{"compound": "Sc4FeAl", "space_group": "C2/c", "method": "r2SCAN", "distance to the convex hull [meV/atom]": 112, "cohesive energy per atom [eV atom⁻¹]": 4.19, "density of states at the Fermi energy [per eV per atom]": 0.87, "bare Sommerfeld coefficient [mJ/(mol K²)]": 12.30, "ρ_calc [g/cm3]": 3.42}
{"compound": "La5Ir19P12", "space_group": "P-62m", "method": "r2SCAN", "distance to the convex hull [meV/atom]": 42, "cohesive energy per atom [eV atom⁻¹]": 6.28, "density of states at the Fermi energy [per eV per atom]": 0.40, "bare Sommerfeld coefficient [mJ/(mol K²)]": 33.8, "ρ_calc [g/cm3]": 13.76, "formation enthalpy with spin-orbit coupling [eV atom⁻¹]": -0.826}
{"compound": "Mg3Rh2Cu", "space_group": "P4/mmm", "method": "r2SCAN", "distance to the convex hull [meV/atom]": 29, "cohesive energy per atom [eV atom⁻¹]": 3.69, "density of states at the Fermi energy [per eV per atom]": 0.32, "bare Sommerfeld coefficient [mJ/(mol K²)]": 4.56, "ρ_calc [g/cm3]": 6.37}
{"compound": "La2Ru5B4", "space_group": "Fmmm", "method": "r2SCAN", "distance to the convex hull [meV/atom]": 44, "cohesive energy per atom [eV atom⁻¹]": 6.32, "density of states at the Fermi energy [per eV per atom]": 0.61, "bare Sommerfeld coefficient [mJ/(mol K²)]": 15.7, "ρ_calc [g/cm3]": 8.68}